Simulation summary

[r2SCAN+rVV10 shifted to the HSE06 gap] BrClGa2Te2 (space group Cm): refractive index at 589 nm at 41° to the c axis = 2.36, real part of the refractive index at 589 nm with the electric field 44° off the a axis = 2.49, n (E ∥ b, λ = 589 nm) = 2.79
[r2SCAN+rVV10] spinel MgRh2O4 (space group Fd-3m): net magnetization = 0.00 μ_B/atom